DFT results

r²SCAN gives the (0001) surface plane of LaNi9Y2 [R-3m] (half a plane of Ni termination above Y) a surface energy of 1.71 J/m².

r²SCAN gives the (11-1) surface of SrLaO2(O2) [Cm] (ending in O over O and SrLa, from the bulk band edges) a surface electron affinity of 4.87 eV.

PBEsol+DMFT predicts that CoF6GaRb [P312] has a largest lasting moment of a d shell in the paramagnet of 2.929 μB and a largest instantaneous moment of a d shell of 2.941 μB.

r2SCAN+U gives manganese molybdate [Cmcm] an energy above hull of 20 meV/atom and a density of 4.22 g/cm³. In experiments on MnMoO4 (monoclinic, C2/m), the density is 4.05 g/cm³ (298 K).

PBE0 predicts that Mg on Hf's site next to Y on Hf's site in monoclinic HfO2 [P21/c] (remark: the host may rearrange around Mg_Hf(+1)) has a binding energy (positive if they attract) (Mg_Hf(+1) + Y_Hf(-1) → Mg_Hf–Y_Hf(0)) of 0.68 eV.

r²SCAN predicts that As4GaSiZn2 [I-42m] has a mean interband ε2 from 800 to 2500 nm of 6.2.

r²SCAN gives titania [Pnma] a bulk modulus of 24 GPa. Measurements on TiO2 (rutile, P42/mnm) find a bulk modulus of 209 GPa (from high-pressure experiments).

MS-PBEl predicts that Ni3O4 [Cmmm] (+3% equibiaxial strain in (001), other strain components zero) has a computed band gap of 0.00 eV.

r2SCAN+rVV10 with HSE06 band edges predicts that a europium dopant on a tin site (Eu_Sn) in Cs2H12N6Sn [P-3] (in equilibrium with the host's decomposition products) (remark: further charges may be stable) has a formation energy with Fermi level in mid gap of 1.02 eV.

HSE06, corrected for spin-orbit coupling gives lillianite (Bi2Pb3S6) (remark: it relaxed far from the starting structure) a computed band gap of 0.49 eV.

r2SCAN+rVV10 predicts that O3Rb3SbSe [R3c] has an electrons per atom (filled shells, Rb 4p) of 6.0, a band centre from the valence band top (filled shells, Rb 4p) of -9.51 eV, an electrons per atom (filled shells, Sb 5s) of 0.8, a band centre from the valence band top (filled shells, Sb 5s) of -6.66 eV, an electrons per atom (filled shells, Sb 5p) of 1.6 and a band centre from the valence band top (filled shells, Sb 5p) of -3.30 eV.

r²SCAN predicts that BeHfSi [P6_3/mmc] has a bulk modulus of 153 GPa.

r²SCAN gives Cu3S4Sb [P-43m] a band centre from the Fermi level (filled shells, S 3p) of -4.30 eV.

HSE predicts that N2SnZr3 [P6_3/mmc] has a computed band gap with spin-orbit coupling of 0.00 eV.

r2SCAN+rVV10 predicts that S4Tl4U [C2/m] has a site moments (U) of 1.90 μB.

r²SCAN gives FeHfSi2Zr [C2/m] a computed band gap of 0.00 eV.

r²SCAN predicts that SiTaV [P-62m] has a shear modulus of 126 GPa, a Young's modulus of 315 GPa, a Poisson ratio of 0.25, a density of 9.81 g/cm³, a hydrostatic bulk modulus of 207 GPa and a universal anisotropy index of 0.25.

HSE predicts that GaRhZr [P6_3/mmc] (remark: without LO-TO splitting) has a highest zone-center phonon of 243 cm⁻¹.

r²SCAN gives La in place of Co at the interface of CoSi2(001) on Si(001), sevenfold (0.84×10¹⁴ per cm²) (remark: another sort of site lies lower; an idealized interface; this method failed its lab check) a shift of the electron barrier (doped less clean) of -0.22 eV.

LDA gives Al4Ga3N8Sc [P3m1] a volume of 11.2 Å³ per atom.

GGA-PBEsol predicts that Ge3Mg6Si [Imma] has a computed band gap of 0.00 eV.

HSE gives AgAsO5Ti [C2/c] a computed band gap of 3.08 eV.

r²SCAN predicts that CaGe2NbO7 [C2] (at 300 K) has a lattice thermal conductivity within one 100 nm grain (a) of 1.9 W/(m K), a lattice thermal conductivity within one 100 nm grain (b) of 1.4 W/(m K) and a lattice thermal conductivity within one 100 nm grain (c) of 1.9 W/(m K).

r²SCAN predicts that the (211) surface plane of B2 HfPt [Pm-3m] (remark: perhaps lowered by a distortion) has a surface energy of 1.37 J/m².